Simulation summary

| Crystal | Symmetry | Functional | Result |
|---|---|---|---|
| orthorhombic HgS3Zn2 | Fdd2 | DFT (r2SCAN) | electron Fröhlich parameter αe 0.617; binding energy of the electron polaron 19 meV; conduction-band polaron mass 0.17 m_0; hole Fröhlich parameter αh 1.34; binding energy of the hole polaron 41 meV; mean longitudinal optical phonon energy 30 meV |
| monoclinic As3Ge2PZn2 | C2 | DFT (r2SCAN) | electron Fröhlich parameter αe 0.045; binding energy of the electron polaron 1.6 meV; conduction-band polaron mass 0.065 m_0; hole Fröhlich parameter αh 0.090; binding energy of the hole polaron 3.2 meV; mean longitudinal optical phonon energy 36 meV |
| tetragonal Br5KSn2 | I4/mcm | r²SCAN+rVV10 and r²SCAN | electron Fröhlich parameter αe 4.74; binding energy of the electron polaron 71 meV; hole Fröhlich parameter αh 7.30; mean longitudinal optical phonon energy 15 meV |
| tetragonal GeSe4Zn2 | I-42m | DFT (r2SCAN) | electron Fröhlich parameter αe 0.477; binding energy of the electron polaron 13 meV; conduction-band polaron mass 0.24 m_0; mean longitudinal optical phonon energy 27 meV |
| trigonal Ca3Se2Te | P-3m1 | r²SCAN+rVV10 and r²SCAN | electron Fröhlich parameter αe 1.27; binding energy of the electron polaron 40 meV; conduction-band polaron mass 0.50 m_0; hole Fröhlich parameter αh 1.53; binding energy of the hole polaron 49 meV; polaron-renormalized hole effective mass 0.88 m_0 |
| orthorhombic dicalcium germanide | - | DFT (r2SCAN) | electron Fröhlich parameter αe 0.538; binding energy of the electron polaron 12 meV; conduction-band polaron mass 0.32 m_0; hole Fröhlich parameter αh 0.705; binding energy of the hole polaron 16 meV; polaron-renormalized hole effective mass 0.45 m_0 |
| rhombohedral ordered Hg0.5Zn0.5O | R-3m | DFT (r2SCAN) | electron Fröhlich parameter αe 0.776; binding energy of the electron polaron 38 meV; conduction-band polaron mass 0.41 m_0; mean longitudinal optical phonon energy 50 meV |
| γ-barium metaphosphate | - | DFT (r2SCAN) | electron Fröhlich parameter αe 3.13; binding energy of the electron polaron 157 meV; conduction-band polaron mass 0.97 m_0; hole Fröhlich parameter αh 13.7; mean longitudinal optical phonon energy 48 meV |